## Bi2MnO6Y in P1, No. 1
r2SCAN+U shifted to the HSE06 gap results
refractive index extrapolated to infinite wavelength: 2.22
ε∞: 4.93
index of refraction n for 589 nm light: 2.30
Δn(λ → ∞): 0.151
refractive-index anisotropy at 589 nm: 0.174
Abbe no.: 21

## S8Se2TaW4 in Cm, No. 8, nanosheet, 1-layer-thick film
HISS results
work function: 6.0 eV

## Ni3PtN in Pm-3m
r2SCAN results
plasma energy: 4.78 eV
RMS Fermi velocity: 3.01 ×10⁵ m/s
product of resistivity and mean free path: 7.66 ×10⁻¹⁶ Ω m²
current spin polarization: 26 %

## GeMg6O8 in Fm-3m, No. 225, free holes
r2SCAN with spin–orbit coupling results
maximum power factor divided by relaxation time at 300 K: 32 ×10¹⁰ W/(m K² s)
maximum power factor divided by relaxation time at 600 K: 52 ×10¹⁰ W/(m K² s)
maximum power factor divided by relaxation time at 900 K: 60 ×10¹⁰ W/(m K² s)

## R-3c AlF3(0001) on Fdd2 PtF4(010), fit 2
r2SCAN+rVV10 results
work of separation: 0.896 J/m^2
shortest distance across the interface: 1.83 Å
interfacial dipole: -0.288 eV

## δ′-NNb, Ag_Nb center, 1 of 18 replaced
HSE06 results
density of states within about 0.4 eV of the Fermi energy: 0.166 states/eV per atom

## CaCdF6Mg in P42nm, No. 102
r2SCAN results
Bader partial charge averaged over Ca sites: 1.69 e
Bader partial charge averaged over Mg sites: 1.80 e
Bader partial charge averaged over Cd sites: 1.51 e
Bader partial charge averaged over F sites: -0.83 e

## CrLa2O7Sb in Imma, No. 74, at T = 600 K
r2SCAN+U results
κL,a: 2.0 W/m·K
b-axis lattice thermal conductivity: 2.5 W/m·K
κL,c: 2.3 W/m·K

## GeRu2Sc3 in P4/mmm, No. 123, 99Ru Mössbauer spectroscopy
r2SCAN results
Ru isomer shift δ (vs. Ru metal): -0.14 mm/s
Ru quadrupole interaction eQV_zz: 0.22 mm/s
EFG Vzz (Ru): 2.84 ×10²¹ V/m²
(Vxx − Vyy)/Vzz at the Ru site: 0.00

## F6SnZr (011) surface in P2/c, No. 13, top layer F (out of ZrF), then F, F, Zr (out of ZrF) and SnF
r2SCAN+rVV10 results
displacement of surface fluorine atoms away from the middle of the slab: -0.02 Å

## theta-TaN in P-6m2, (10-10) surface
r2SCAN results
specific surface energy: 3.1 J/m^2

## Ge4La3Pd2 in C2/m, No. 12
r2SCAN results
Bader volume averaged over La sites: 22.6 Å^3
Bader volume averaged over Pd sites: 23.7 Å^3
Bader volume averaged over Ge sites: 23.6 Å^3

## Ge6Ru4Sr in I-42m, No. 121
r2SCAN results
plasma energy: 0.94 eV
RMS Fermi velocity: 1.59 ×10⁵ m/s
product of resistivity and mean free path: 96.7 ×10⁻¹⁶ Ω m²
ħω_p,min: 0.86 eV
highest plasma frequency ωp in any direction: 1.09 eV
figure of merit ρλ along the optimal transport axis: 75.2 ×10⁻¹⁶ Ω m²

## Hg3In4Cl4 in Amm2
HSE06 results
theoretical VBM–CBM gap: 0.9 eV

## GaNNb3 (130) surface in Cmcm, No. 63
r2SCAN results
work function: 4.2 eV

## LiCaCoH6 in F-43m
vdW-DF-C09 results
Hill-averaged shear modulus GH: 36.46 GPa
polycrystalline Young's modulus (Hill): 89.45 GPa
elastic stiffness c11: 106.0 GPa
elastic stiffness c12: 28.84 GPa
elastic stiffness c44: 35.11 GPa